{"formula": "gallium albite (NaGaSi3O8)", "xc": "r2SCAN", "absolute value of the nuclear quadrupole coupling constant of gallium [MHz]": 12.2, "highest nuclear quadrupole resonance frequency of gallium [MHz]": 6.95}
{"formula": "ordered PtSi0.75Ge0.25", "sg": "R3m", "xc": "MS-PBEl", "formation energy per atom [eV atom⁻¹]": -0.48}
{"formula": "tantalum sulfide (TaS5)", "sg": "P21/m", "case": "ultrathin sheet, number of layers: 2", "xc": "rVV10", "computed band gap [eV]": 0.00}
{"formula": "thallium copper tin chloride (TlCuSnCl6)", "sg": "P-31c", "xc": "r2SCAN+rVV10", "average Bader volume of Tl [Å3]": 33.0, "average Bader volume of Cu [Å3]": 12.0, "average Bader volume of Sn [Å3]": 12.8, "average Bader volume of Cl [Å3]": 30.5}
{"formula": "intermetallic Cu3Al", "sg": "P63/mmc", "measured": "Cu3Al (bcc, Im-3m): Young's modulus 81.4 GPa (polycrystal, 873 K)", "xc": "PET-OMAD-S (machine-learned potential)", "VRH shear modulus G [GPa]": 53.93, "VRH-averaged elastic modulus E [GPa]": 142.4, "ΔE relative to Fm-3m [meV atom⁻¹]": -22.52, "polycrystalline Poisson's ratio ν (Hill average)": 0.321, "longitudinal wave speed c_L in a polycrystal [km/s]": 5.199, "polycrystalline shear wave velocity [km/s]": 2.672}
{"formula": "AgPdTe3", "sg": "P-1", "xc": "r2SCAN+rVV10", "formation energy per atom [eV atom⁻¹]": -0.18}
{"formula": "intermetallic V3Ag", "sg": "Pm-3n", "xc": "HSE06", "remark": "doubtful", "formation energy per atom [eV atom⁻¹]": 0.29}
{"formula": "Cl1 I1 Tl1", "sg": "I4/mmm", "xc": "r2SCAN+rVV10", "energy offset between the first and second valence bands [eV]": 0.19}
{"formula": "marcasite RuP2", "xc": "r2SCAN + SOC", "remark": "The undoped crystal's own electrons and holes change the coefficient by 10 μV/K or more up to 10¹⁸ per cm³ at 600 K and up to 10¹⁹ at 900 K, and the second set's often at heavier doping and lower temperature too. Those values hang on the gap, and on giving electrons and holes the same relaxation time. r2SCAN usually makes a gap too narrow. HSE06 gives these bands a gap of 1.05 eV", "undoped Seebeck coefficient at 300 K in the density-of-states scattering model [uV/K]": 514, "undoped Seebeck coefficient at 600 K in the density-of-states scattering model [uV/K]": 156, "undoped Seebeck coefficient at 900 K in the density-of-states scattering model [uV/K]": -7}
{"formula": "Ba1 Nb1 O6 Sb1", "sg": "P-31c", "case": "O vacancy (V(O))", "xc": "HSE06", "remark": "further charges may be stable", "(2+/0) CTL above the VBM [eV]": 2.54, "(2+/0) CTL below the CBM [eV]": 1.66}
{"formula": "intermetallic Ca2PdPt2", "sg": "C2/c", "xc": "r2SCAN", "spectral width of the hyperbolic regime [eV]": 0.00, "absorptive part ε_2 of the interband dielectric function averaged from 800 to 2500 nm": 25}
{"formula": "vanadium iridium boride (V2IrB2)", "sg": "Pnnm", "case": "magnesium dissolved at low concentration", "xc": "r2SCAN", "remark": "it replaces V", "enthalpy of dissolution per solute atom at saturation [eV]": 1.08, "ΔV [Å³ per solute atom]": 3.1}
{"formula": "intermetallic Ba3Ca4Sn4", "sg": "Immm", "xc": "r2SCAN shifted to the HSE06 gap", "computed offset of the absorption onset above the band gap [eV]": 0.23, "E_onset (direct absorption, α = 10/μm) [eV]": 1.39, "direct absorption coefficient at 589 nm [per μm]": 56, "ideal solar cell efficiency η (thickness L = 0.5 μm, direct absorption) [%]": 7.4}
{"formula": "C3 Cl3 N3", "sg": "C2/c", "xc": "r2SCAN+rVV10", "average C Bader charge [e]": 1.34, "average N Bader charge [e]": -1.22, "average Cl Bader charge [e]": -0.12}
{"formula": "I4/mcm pentamolybdenum trisilicide (100) deposited on Pnma distrontium silicide (100)", "xc": "r2SCAN+rVV10", "minimum interfacial distance [angstrom]": 2.52, "interface dipole barrier [eV]": 2.16}
{"formula": "intermetallic Ca8Ni3Pb", "sg": "Pm", "xc": "SCAN+rVV10", "remark": "doubtful: it includes the strain energy of another functional's geometry", "formation energy per atom [eV atom⁻¹]": -0.15}
{"formula": "Ta2Fe3Ir", "sg": "P63/mmc", "xc": "r2SCAN", "single-crystal elastic constant C11 [GPa]": 324, "single-crystal elastic constant C12 [GPa]": 150, "single-crystal elastic constant C13 [GPa]": 140, "single-crystal elastic constant C33 [GPa]": 390, "single-crystal elastic constant C44 [GPa]": 75.1}
{"formula": "calcium cobalt germanide (Ca3Co2Ge7)", "sg": "Cmmm", "xc": "r2SCAN", "ρλ along the worst axis [×10⁻¹⁶ Ω m²]": 51.0}
{"formula": "ordered Ge0.5Si0.5", "sg": "P-6m2", "xc": "r2SCAN", "dimensionless Fröhlich coupling strength for electrons": 0.000, "electron polaron binding energy [meV]": 0.009, "electron polaron effective mass [m₀]": 0.36, "Fröhlich coupling constant α for holes": 0.000, "hole polaron binding energy [meV]": 0.008, "effective mass of the hole polaron [m₀]": 0.34}
{"formula": "α-KNO3", "sg": "Pnma", "xc": "AMSET without the carriers' screening of phonons (r2SCAN's bands fitted to HSE06's, with spin-orbit coupling)", "polar optical phonon (POP) fraction of intrinsic electron scattering at 600 K [%]": 99, "ratio of the maximum n-type power factor along the best axis to the worst-axis power factor at the same carrier concentration (AMSET, 600 K)": 2.6, "AMSET power factor at 600 K and optimal electron doping along the most favourable axis [μW/(cm K²)]": 0.8, "n-type electrical conductivity from AMSET at a carrier density of 10¹⁹ cm⁻³ and T = 600 K [S/cm]": 1, "electron mobility at n = 10¹⁹ cm⁻³ and 600 K (AMSET) [cm²/(V s)]": 0.0}
{"formula": "hafnium nickel palladium arsenide (Hf3Ni3PdAs4)", "sg": "Pm", "xc": "r2SCAN", "ρλ along the worst axis [×10⁻¹⁶ Ω m²]": 227}
{"formula": "palladium platinum antimonide (PdPtSb2)", "sg": "P-3m1", "xc": "r2SCAN", "Pd-site V_zz [×10²¹ V/m²]": -6.20, "η of the EFG at Pd": 0.00, "absolute value of the nuclear quadrupole coupling constant of palladium [MHz]": 98.9, "highest nuclear quadrupole resonance frequency of palladium [MHz]": 29.7, "Sb-site V_zz [×10²¹ V/m²]": 3.01, "η of the EFG at Sb": 0.00}
{"formula": "alpha-SnS", "case": "uniaxial strain ∥ [010]: -1.5%", "xc": "LDA", "remark": "doubtful: it relaxed to a cell whose proportions differ from the given one's by over 8%", "ΔE vs. the undeformed cell [meV atom⁻¹]": 1.166, "axial stress under uniaxial loading (tensile positive) [GPa]": -1.031}
{"formula": "BaZnGaF7", "sg": "P21/c", "case": "F vacancy, site 4e at 0.02 0.52 0.73", "xc": "HSE06", "remark": "further charges may be stable", "(+/-) CTL above the VBM [eV]": 5.44, "(+/-) CTL below the CBM [eV]": 1.97}